| Formula | Symmetry | Method | Result |
|---|---|---|---|
| tetragonal AlOs3Si2 | P4/mmm | r2SCAN | closest Os–Si contact distance 2.49 angstrom; closest Os–Al contact distance 2.61 angstrom |
| tetragonal Ga2Dy3 | I4/mcm | r2SCAN | minimum Ga–Ga interatomic distance 2.76 angstrom; closest Dy–Ga contact distance 2.90 angstrom |